Computed values

Within r2SCAN, B on Al's site in amorphous HfAl2O5 (mean over sites) (remark: the same calculation in HSE06 failed its lab check; a learned potential made the glass) is found to have a donor level (+/0) above E_v of 0.10 eV and an acceptor level (0/-) above E_v of 4.35 eV.

Within the RPA on the volume (on r2SCAN's orbitals), orthorhombic Cd2ZnSe3 in #44 is found to have a RPA equilibrium volume of 26.37 Å^3/atom.

Within r2SCAN, orthorhombic Sc2Ni3Pt3 in #47 is found to have a Sc 3d contribution to N(E_F) in states per eV per Sc atom of 0.16, a Ni 3d contribution to N(E_F) in states per eV per Ni atom of 0.86 and a Pt 5d contribution to N(E_F) in states per eV per Pt atom of 0.31.

a F-43m CuI(100)/F-43m InP(100) stack, coincidence cell 2 was studied in r2SCAN+rVV10 with HSE06 band edges, where its valence band offset of CuI with respect to InP equals 0.656 eV and its conduction band offset of CuI with respect to InP equals 1.83 eV.

LaBiMgGeO6 in R3 was studied in r2SCAN+U (remark: with spin-orbit coupling), where its energy above the lowest-energy combination of other phases equals 45 meV per atom.

Within r2SCAN+rVV10, tetragonal Cs2ZnSnTe4 in #121 is found to have a shear modulus μ of 11 GPa and a tensile modulus of 29 GPa.

Within r2SCAN, the (110) face of monoclinic Ir4Si5 in #11 (Si termination above Si and 3 Si) is found to have a specific surface energy of 1.64 J m⁻².

Within r2SCAN + SOC, electrons in CsGeTaS5 in P-1 (remark: The undoped crystal's own electrons and holes change the coefficient by 10 μV/K or more up to 10¹⁸ per cm³ at 900 K, and the second set's often at heavier doping and lower temperature too. Those values hang on the gap, and on giving electrons and holes the same relaxation time. r2SCAN usually makes a gap too narrow. HSE06 gives these bands a gap of 1.70 eV) is found to have a Seebeck coefficient at 300 K and a carrier concentration of 1e+18 cm⁻³ of -533 μV/K, a Seebeck coefficient at 300 K and a carrier concentration of 1e+19 cm⁻³ of -335 μV/K, a Seebeck coefficient at 300 K and a carrier concentration of 1e+20 cm⁻³ of -143 μV/K and a Seebeck coefficient at 300 K and a carrier concentration of 1e+21 cm⁻³ of -21 μV/K.

monoclinic CsPrSiTe4 in #11 was studied in r2SCAN+rVV10, where its 5p orbital population per Cs atom (occupied states) equals 6.0, its occupied Cs 5p band center relative to the valence band maximum equals -8.62 eV, its 5d orbital population per Pr atom (occupied states) equals 1.9, its 3p orbital population per Si atom (occupied states) equals 2.5, its 5s orbital population per Te atom (occupied states) equals 1.8 and its occupied Te 5s band center relative to the valence band maximum equals -10.54 eV.

triclinic FeTi4(PO4)6 in #2 (at 600 K) was studied in r2SCAN+U, where its median mean free path Λ of thermal energy carriers equals 2.9 nm, its median v_g (heat carriers) equals 2.8 km/s and its κ-weighted median phonon relaxation time equals 1.1 ps.

monoclinic Na3Sc2InSe6 in #12 was studied in HSE06, where its computed E_g (direct) equals 2.39 eV, its computed band gap including spin-orbit coupling equals 1.86 eV and its computed SOC-corrected minimum direct gap equals 2.23 eV.

orthorhombic BaRuAl4 in #51 was studied in r2SCAN, where its unscreened Drude plasma energy equals 3.70 eV, its smallest principal Drude plasma energy ħω_p equals 2.18 eV, its position of the lowest plasmon resonance equals 12.73 eV, its solar absorptivity of the opaque material equals 49 %, its visible light transmittance of a 10 nm film equals 32 % and its bandwidth of hyperbolic dispersion equals 0.00 eV.

Within PBEsol, tetragonal In2Ga5Sb7 in #119 is found to have a bulk modulus of 48 GPa.

A vacant selenium site in monoclinic Li2SnSe3 in #9 (site 4a at 0.12 0.1 0.37, in the growth that favours it most) was studied in r2SCAN+rVV10 with HSE06 band edges (remark: further charges may be stable), where its E_form (E_F at midgap) equals 0.89 eV.

Within r2SCAN, yavapaiite-type BaHf(PO4)2 is found to have an electron band mass of 1.50 m_0.

Within r2SCAN, ordered Hf0.5Zr0.5O2 in #88 is found to have a highest polar LO phonon frequency of 735 cm-1.

Within PBEsol, cubic Ti4B3C in #221 is found to have an E_f of -0.46 eV atom⁻¹.

Within r2SCAN+rVV10 with HSE06 band edges, a tin atom occupying a bismuth lattice site in rhombohedral TlBiS2 (thallium bismuth sulfide) in #166 (in the growth that favours it most) is found to have an E_form (E_F at midgap) of 0.13 eV.

tetragonal Sr2PdPt3Al4 in #115 was studied in PBEsol + SOC, where its total e–ph coupling constant equals 0.42, its Σλ_ν/λ for the three lowest phonon branches (ν = 1–3) equals 38 %, its superconducting T_c equals 0.22 K, its T_c^aniso equals 0.24 K, its Tc (McMillan) equals 0.28 K and its T_c^AD equals 0.29 K.

Within r2SCAN, monoclinic KLiZrS3 in #11 is found to have an effective electron mass in the b direction of 0.42 m_0 and an electron effective mass along [100] of 2.7 m_0.

rhombohedral MgGeN2 (magnesium germanium nitride) in #166 (-0.5% uniaxial strain along [11-20]) was studied in PBEsol (remark: doubtful), where its direction-averaged lattice contribution to the thermal conductivity at 300 K equals 18.83 W/(m K) and its lattice thermal conductivity in the c direction at 300 K equals 15.40 W/(m K).

monoclinic NaTlBr3 in #15 was studied in r2SCAN+rVV10, where its 6s orbital population per Tl atom (occupied states) equals 1.5, its occupied Tl 6s band center relative to the valence band maximum equals -4.35 eV, its 6p orbital population per Tl atom (occupied states) equals 1.1, its 4p orbital population per Br atom (occupied states) equals 5.4 and its occupied Br 4p band center relative to the valence band maximum equals -1.60 eV.

The 193Ir Mössbauer parameters of orthorhombic Nb12IrPt3 in #47 was studied in r2SCAN, where its isomeric shift of iridium referred to Ir metal equals 1.69 mm/s.

cubic HfPdCuZn in #216 was studied in r2SCAN, where its volume per atom equals 15.3 Å^3/atom.

hexagonal dichromium nitride (+3% uniaxial strain along [1-100]) was studied in WC, where its electronic density of states near the Fermi level (within about 0.2 eV) equals 1.013 states/eV per atom.

Within r2SCAN, SrGeOS in Pbcm is found to have a modulus of the germanium nuclear quadrupole coupling e²Qq/h of 74.3 MHz, a highest pure quadrupole resonance frequency of germanium of 12.4 MHz, a principal EFG component V_zz at the O site of 8.63 ×10²¹ V/m², an oxygen electric field gradient (EFG) asymmetry parameter of 0.08, a modulus of the oxygen nuclear quadrupole coupling e²Qq/h of 5.34 MHz and a highest pure quadrupole resonance frequency of oxygen of 1.60 MHz.

monoclinic C16H14Ag4I5N in #7 was studied in r2SCAN+rVV10, where its m_h* along b equals 0.88 m_0 and its m_h* (∥ c) equals 24 m_0.

Within r2SCAN, orthorhombic Sc4P3S in #65 is found to have a 300 K resistivity of 8-nm-wide square nanowires from r2SCAN, corrected for spin-orbit interaction where applicable of 29.0 μΩ-cm, a Drude relaxation time at 300 K (r2SCAN, with any spin-orbit correction) of 21.3 fs, an electrical resistivity due to phonon scattering at 77 K in the Ziman approximation, using r2SCAN with any correction for spin-orbit interaction of 1.04 μΩ-cm, a plasma energy ħω_p calculated with r2SCAN, including any SOC shift of 4.10 eV, a d ln ρ_e-ph/dT at T = 300 K (r2SCAN, SOC-corrected where applicable) of 0.413 % per K and a resistivity anisotropy ρ_max/ρ_min of 1.02.

rutile tin dioxide (+1.2% uniaxial strain along [001]) was studied in PBEsol, where its E_strain equals 1.565 meV per atom and its uniaxial stress σ (positive in tension) equals 3.442 GPa.

tetragonal LaPdGe2Si in #107 (+2% biaxial strain in the (100) plane) was studied in PBEsol, where its lowest Γ-point phonon frequency excluding acoustic modes (imaginary reported as negative) equals 88.76 cm-1.

Within r2SCAN+U, orthorhombic RbCaTiF6 in #74 is found to have a modulus of the calcium nuclear quadrupole coupling e²Qq/h of 4.80 MHz, a highest pure quadrupole resonance frequency of calcium of 0.966 MHz, a principal EFG component V_zz at the Ti site of -6.31 ×10²¹ V/m², a titanium electric field gradient (EFG) asymmetry parameter of 0.76, a modulus of the titanium nuclear quadrupole coupling e²Qq/h of 37.7 MHz and a highest pure quadrupole resonance frequency of titanium of 7.59 MHz.

Y vacancy in cubic Y2O3 in Ia-3 (site 8a at 0 0 0, in the growth that favours it most) was studied in r2SCAN with HSE06 band edges, where its formation energy in the +1 charge state with the Fermi level at the valence band maximum equals 5.77 eV, its formation energy in the 0 charge state with the Fermi level at the valence band maximum equals 6.84 eV, its formation energy in the -2 charge state with the Fermi level at the valence band maximum equals 9.16 eV and its formation energy in the -3 charge state with the Fermi level at the valence band maximum equals 11.15 eV.